compound	space group	functional	result
tetragonal Co$_{2}$NiSi$_{6}$	#139	GFN1-xTB (tight binding)	unit cell volume 251.9 Å³; number of formula units Z 2
rhombohedral BaSr$_{3}$F$_{8}$	#166	PET-MAD-S 1.6+D3(BJ) (machine-learned potential)	unit-cell volume (hexagonal axes) 609.4 Å³; number of formula units Z 3; volume per atom 16.93 Å³